formula	space group	system	method	remark	result
Ag4MgO6	R-3m, rhombohedral	-	r²SCAN	has imaginary modes; without LO-TO splitting	highest Γ-point phonon frequency 584 cm⁻¹
Tl2MgTe2	Ibam, orthorhombic	-	r²SCAN+rVV10	-	me*[001] 0.29 m_0; me*[100] 0.29 m_0; electron effective mass along the b axis 0.54 m_0
K2HfCl2I4	C2/m, monoclinic	-	r²SCAN	without LO-TO splitting	highest Γ-point phonon frequency 295 cm⁻¹
SrNi2Ge	P63/mmc	-	r²SCAN, from the optical spectrum	-	free-carrier plasma frequency ωp 5.33 eV
Pt2VSe6	P21/m	-	r²SCAN+rVV10	-	net magnetization 0.062 T; spin polarization of the density of states at the Fermi level 47 %
BaBi2O6	P-31m	-	r²SCAN+rVV10	-	a-axis lattice thermal conductivity at room temperature (r2SCAN, phonon BTE) 4.89 W/m-K; b-axis lattice thermal conductivity at room temperature from the Boltzmann transport equation with r2SCAN 4.89 W/m-K; κL,c(300 K) from DFT (r2SCAN) + phonon BTE 2.80 W/m-K; mean free path above which phonons carry half of the heat at room temperature (Boltzmann transport, r²SCAN) 20.4 nm; average LTC at room temperature excluding isotope scattering, from r2SCAN Boltzmann transport calculations 4.20 W/m-K; four-phonon scattering rate of heat-carrying phonons normalized to their total rate at room temperature (Boltzmann equation, r2SCAN functional) 6.2 %
Hf5ZrC2P2	Amm2, orthorhombic	+1.5% isotropic strain within the (100) plane	vdW-DF-C09	-	average DOS within approximately ±0.2 eV of the Fermi level 0.374 states/eV per atom
Cd4N2BrI	R-3m, rhombohedral	-	r²SCAN	-	crystallographic density Dx 7.216 g/cc; mean nearest-neighbour distance 2.569 angstrom; a 3.682 angstrom; c-axis lattice parameter 40.26 angstrom; mean distance between the cadmium site and the 3 closest atoms 2.392 angstrom
PdAg	P-6m2	-	r²SCAN	-	average Pd Bader charge -0.13 e; average Ag Bader charge 0.13 e
AgAlTeSe	Cc, monoclinic	(010)-oriented surface, AlSe termination above AgTe	r²SCAN+rVV10	-	direction-averaged surface stress (tensile positive) 0.7 N/m
yttrium trichloride (YCl3)	C2/m, monoclinic	-	HSEsol	-	calculated direct gap Eg^dir 6.38 eV
SrBiCuTe3	P21/m, monoclinic	-	r²SCAN shifted to the HSE06 gap + spin-orbit coupling	-	refractive index extrapolated to infinite wavelength 3.64; electronic part of the relative permittivity (εel) 13.2; real refractive index (589 nm) 4.34; double refraction at long wavelengths 0.295; birefringence at a wavelength of 589 nm 0.469; direct absorption edge (α = 1 μm⁻¹) 0.82 eV